* Ca<sub>5</sub>Ge<sub>3</sub>H (I4/mcm): DFT-r2SCAN total magnetic moment 0.92 μB/formula unit
* NiIr<sub>2</sub>Fe (P4/mmm): DFT-PBE (remark: not the ground state; doubtful) magnetic moment 3.38 μB/formula unit